EAM (force field) run on Co2Pt2Cu3 (C2/m) finished: unit cell volume = 169.2 Å³, number of formula units Z = 2
vdW-DF-cx run on CaZnSi2 (Cmcm) finished: unit cell volume = 296.6 Å³, number of atoms in the cell = 16, volume per atom = 18.54 Å³
DFT-HSE06 run on NbCuSe2 (P63mc) finished: unit cell volume = 149.9 Å³, number of formula units Z = 2
SevenNet-l3i5 (machine-learned potential) run on Zr4IrRh2Co (Pm) finished: unit cell volume (Z = 1) = 145.1 Å³, volume per atom = 18.13 Å³
DFT-r2SCAN run on Ag2BeSiO4 (I-4) finished: unit cell volume = 177.6 Å³, number of atoms in the cell = 16, volume per atom = 11.10 Å³
MACE-MPA-0+D3(BJ) (machine-learned potential) run on PtSnS2Se2 (P3m1) finished: unit cell volume (6 atoms) = 133.5 Å³
DFT-r2SCAN run on CrRu5 (P-62m) finished: unit cell volume (Z = 1) = 79.34 Å³, volume per atom = 13.22 Å³
DFT-r2SCAN run on Ba7Ru4O15Br2 (R-3m) finished: unit cell volume (hexagonal axes, Z = 3) = 1551 Å³, volume per atom = 18.47 Å³
DFT-r2SCAN run on Sc3Ag4Al4 (Immm) finished: unit cell volume (Z = 2) = 416.2 Å³
MACE-MPA-0 (machine-learned potential) run on TiZnCd2In3 (C2/m) finished: unit cell volume = 313.5 Å³, number of formula units Z = 2
r2SCAN+rVV10 run on Na2LiCl2 (P-3m1) finished: unit cell volume = 229.8 Å³, number of formula units Z = 2
DFT-r2SCAN run on Sc7Hg4B12 (R-3m) finished: unit cell volume (hexagonal axes) = 874.2 Å³, number of formula units Z = 3
DFT-r2SCAN run on TaIrTiAl (F-43m) (remark: not the ground state) finished: unit cell volume (Z = 4) = 251.4 Å³
DFT-r2SCAN run on Co6ZnGeC2 (P4/mmm) finished: unit cell volume = 101.0 Å³, number of formula units Z = 1
N12 run on NbNiAl2 (Pmmn) finished: unit cell volume = 116.0 Å³, number of formula units Z = 2, volume per atom = 14.50 Å³
DFT-r2SCAN run on BiInO3 (R-3) finished: unit cell volume (hexagonal axes, Z = 6) = 429.9 Å³
DFT-r2SCAN run on SnSiO4 (Cmmm) finished: unit cell volume = 118.3 Å³, number of atoms in the cell = 12, volume per atom = 9.861 Å³
DFT-r2SCAN run on Zr6Sb2As (P-62m) finished: unit cell volume (9 atoms) = 195.8 Å³
DFT-r2SCAN run on Zr4NiIr (I422) finished: unit cell volume (12 atoms) = 230.8 Å³
DFT-r2SCAN run on ZrSnO4 (P2/c) finished: unit cell volume = 438.1 Å³, number of atoms in the cell = 36
PET-MAD (a learned potential that was trained on r2SCAN), at its own relaxed structure and not DFT's run on ZnSeO3 (Pbca) finished: unit cell volume (Z = 8) = 538.4 Å³
DFT-PBE run on Na2(OH)I (Pnma) finished: unit cell volume (Z = 4) = 561.8 Å³
DFT (LDA) run on Cd3Mg2S5 (R3m) finished: unit cell volume (hexagonal axes) = 709.0 Å³, number of formula units Z = 3
r2SCAN+rVV10 run on AgCd2AlS4 (Pmn21) finished: unit cell volume (16 atoms) = 367.8 Å³
DFT-PBEsol run on Co3AgPt2Sb6 (R-3) finished: unit cell volume (hexagonal axes) = 666.3 Å³, number of atoms in the cell = 36
r2SCAN+rVV10 run on Al4CrO5(OH)5 (Cmc21) finished: unit cell volume (Z = 4) = 648.0 Å³
MEAM (force field) run on Ir (R-3m) finished: unit cell volume (hexagonal axes) = 127.5 Å³, number of atoms in the cell = 9, volume per atom = 14.16 Å³
DFT-r2SCAN run on Rh3Cu7 (C2/m) finished: unit cell volume = 245.3 Å³, number of formula units Z = 2, volume per atom = 12.26 Å³
DFT-r2SCAN run on Ti4NbBi4 (I4/m) finished: unit cell volume = 420.7 Å³, number of atoms in the cell = 18
DFT-PBE run on ErPdGa2 (Cmcm) finished: unit cell volume (16 atoms) = 294.7 Å³, volume per atom = 18.42 Å³
r2SCANh run on Be8Sn7SiAs12P4 (P1) finished: unit cell volume = 673.9 Å³, number of formula units Z = 1
PET-OMat-S (machine-learned potential) run on Ir4Ni4Ge3Si5 (Pm) finished: unit cell volume = 224.1 Å³, number of atoms in the cell = 16